We ran PBEsol+DMFT on the (001) surface of Cu2RhSe4 (space group P2/m, #10) (5.7 Å slab) and found that its electronic specific heat coefficient is 9.366 mJ/(mol K²).
When SrRu2Pb2 (space group I4/mmm, #139) is calculated with PBEsol+DMFT, the electronic specific heat coefficient is 7.060 mJ/(mol K²).
We ran PBEsol+DMFT on Ti2Pt6Cu3Ag (space group Cm, #8) and found that its electronic specific heat coefficient is 13.18 mJ/(mol K²).
When RuAl2 (space group I4/mmm) (-2% uniaxial strain along [110]) is calculated with PBEsol+DMFT, the electronic specific heat coefficient is 0.528 mJ/(mol K²).
We ran PBEsol+DMFT on TiNi2 (space group Fd-3m, #227) (under uniaxial strain of -1.6% in the [001] direction) and found that its electronic specific heat coefficient is 11.202 mJ/(mol K²).
When Ta2Hf3CrN6 (space group C2/m) is calculated with PBEsol+DMFT, the electronic specific heat coefficient is 9.78 mJ/(mol K²).
When NiCuTe (space group F-43m, #216) (-3% isotropic strain within the (001) plane) is calculated with PBEsol+DMFT, the electronic specific heat coefficient is 4.386 mJ/(mol K²).
When CuRhI6 (space group C2/m, #12) is calculated with PBEsol+DMFT, the electronic specific heat coefficient is 12.648 mJ/(mol K²).